Calculated properties

Formula	Space group	Theory	Remark	Result
La8P3S4Se	#166	r2SCAN+rVV10	-	wavelength (dip in reflectance) 670 nm; reflectance (dip in reflectance) 4 %
bilayer with lanthanum oxybromide on top of zirconium diselenide	-	r2SCAN+rVV10	-	binding energy 11.2 meV/Å²; spacing 3.46 Å; interface dipole -0.0831 eV
Cr3BS6	Pnma	r2SCAN+rVV10	-	net magnetic moment 0.00 μB/atom
AgCl9K3Mg2	#12	r2SCAN+rVV10	-	mean electron effective mass 1.70 m_e
NaSr3SbO6	R-3c	r2SCAN+rVV10	-	net magnetic moment 0.00 μB/atom
film of thorium mononitride (100) on CZTS(100)	-	r2SCAN+rVV10 with HSE06 band edges	this method failed a lab check: a barrier's change between two metals on one substrate	electron barrier -0.0358 eV; hole barrier 1.37 eV
Ba4O3	P-43m	HSE06 with spin–orbit coupling	-	undoped carriers of each sign (300 K) 8e+15 per cm³; undoped carriers of each sign (600 K) 1.9e+18 per cm³; undoped carriers of each sign (900 K) 1.6e+19 per cm³
SiTiV	#129	r2SCAN	-	formation energy -0.72 eV/atom
La2Se4Y	#63	r2SCAN+rVV10	-	electrons per atom (filled shells, La 5d) 1.9; electrons per atom (filled shells, La 4f) 0.2; band centre from the Fermi level (filled shells, La 4f) -3.12 eV; electrons per atom (filled shells, Y 4d) 1.7; electrons per atom (filled shells, Se 4p) 4.6; band centre from the Fermi level (filled shells, Se 4p) -4.01 eV
MoS2Se2V	#160	rev-vdW-DF2	-	net magnetic moment 0.13 μB/atom
Sr3BiS4	I4/mmm	r2SCAN+rVV10	-	colour CIELAB (L*) 61; colour CIELAB (a*) 39; colour CIELAB (b*) 37; colour CIELAB (C*) 54
BaO8PdS2	#12	r2SCAN	-	electron Frohlich coupling 12.2; hole Frohlich coupling 13.1; mean longitudinal polar phonon 38 meV